Computed values

Within DFT (PBEsol), Ti4GaSn in P-6m2, no. 187 is found to have a volume of the unit cell of 100.2 Å³ and a number of atoms in the cell of 6. Within DFT-LDA, GeBi2Se2Te2 in Imm2 is found to have a volume of the unit cell of 411.0 Å³ and a number of formula units Z of 2. Within rev-vdW-DF2, GeSnS2Te2 in P-3m1, no. 164 is found to have a volume of the unit cell of 147.0 Å³ and a number of formula units Z of 1. Au in R-3m, no. 166 was studied in optPBE-vdW, where its volume of the unit cell (hexagonal axes) equals 164.5 Å³ and its number of atoms in the cell equals 9. PbP2Te4 in R-3m, no. 166 was studied in r²SCAN+rVV10, where its volume of the unit cell (hexagonal axes) equals 587.8 Å³ and its number of formula units Z equals 3. Within DFT (PBE), Tl2ThCl6 in P21/c, no. 14 is found to have a volume of the unit cell of 708.5 Å³ and a number of atoms in the cell of 18. Within DFT (r2SCAN), Ti2Ni in I4/mmm, no. 139 is found to have a volume of the unit cell of 86.64 Å³ and a number of atoms in the cell of 6. Within PET-OMat-S (machine-learned potential), ordered Hf0.5Ti0.5GeSi in C2, no. 5 is found to have a volume of the unit cell of 194.3 Å³ and a number of atoms in the cell of 12.